## AgPd2S3 (space group No. 164)
DFT (r2SCAN) results
theoretical density: 6.26 g/cm³
E_compound − E_competing phases: 29 meV/atom
cohesive energy (E_coh): 3.64 eV/atom

## BaBiO(BO3) (space group No. 12)
DFT (r2SCAN) results
theoretical density: 6.75 g/cm³
E_compound − E_competing phases: 81 meV/atom
cohesive energy (E_coh): 5.44 eV/atom